According to r2SCAN+rVV10, La2NbO4 in Ama2 has a volume of 15.5 Å³ per atom.
According to r²SCAN, La3MgO in Pm-3m, No. 221 has a plasma energy of 4.4 eV, a root mean square Fermi speed of 0.53 ×10⁶ m/s, a states of both spins at Fermi level of 0.71 per eV per atom, an electron phonon coupling lambda of 0.44, a transport electron phonon coupling of 0.43 and a phonon energy below which half of the transport coupling lies of 10 meV.
At the r²SCAN level, ErPdGe in Imm2 (remark: metallic, and in good metals electrons carry most of the heat) shows a bulk over shear modulus of 2.22, a longitudinal sound speed of 4.23 km/s, a transverse sound speed of 2.24 km/s, a mean sound speed of 2.51 km/s, a Debye temperature of 280 K and a minimum lattice thermal conductivity of 0.68 W/(m K).
According to r2SCAN+D3(BJ)-ATM, a neutral Sr vacancy (4-fold site) in Sr5Au2Ga in Fmmm (32-atom cell) has a density of states within about 0.4 eV of the Fermi level of 0.696 states/eV per atom.
According to r2SCAN+rVV10, R-3m MgCN2(01-12) on P41212 SiO2(001) has a work of separation of 1.47 J/m², a shortest distance across of 1.78 Å and an interface dipole of -4.85 eV.
At the r2SCAN+rVV10 level, Au2BaS2 in I41/amd, No. 141 shows a shear modulus of 10.9 GPa, a Young's modulus of 30.2 GPa, a Poisson ratio of 0.38, a density of 7.52 g/cm³, a hydrostatic bulk modulus of 40.5 GPa and a universal anisotropy index of 5.9.
At the r2SCAN+U level, Na2Li2MnO4 in C2/m shows a net magnetic moment of 0.33 μB per atom.
According to r2SCAN+rVV10, the graphite/1L-PtTe2 junction has a unrelaxed work of separation of 0.297 J/m², a spacing of 3.63 Å, a work function of the contact of 4.12 eV and a change of vacuum level on adding the sheet of 0.341 eV.
According to r2SCAN+U, Ba2O6WY in C2/m, No. 12 has a formation energy of -3.16 eV per atom.
According to r2SCAN+rVV10, AsSbTe2Y4 in P2/m, No. 10 has an elastic constant (C46) of 22.0 GPa.
At the HSE06 level, CsO7P2Ti in P21/c, No. 14 shows a calculated least direct gap of 3.09 eV.
According to r2SCAN+D3(BJ), C32H30O8S2 in P-1 (at 2 GPa) (remark: without LO-TO splitting) has a highest zone-center phonon frequency of 3239 cm⁻¹.